Simulation summary

RuCoNiSi6 [Imm2], -0.5% biaxial strain in the (001) plane by DFT (PBE) -> longest Si bond length in the first coordination shell 2.883 Å, perpendicular strain ε⊥ along the (001) normal 0.524 %
GeSi2C2Sn [Cm], -1% uniaxial strain along [001] by DFT (PBEsol) -> longest Si bond length in the first coordination shell 1.999 Å, average transverse strain 0.376 %